Q: What does GGA-PBEsol give for WAg(0 1 0) surface [Cmme, no. 67] (thickness t = 8.9 Å)?
A: The electronic density of states near the Fermi level (within about 0.2 eV) is 0.537 states/eV per atom.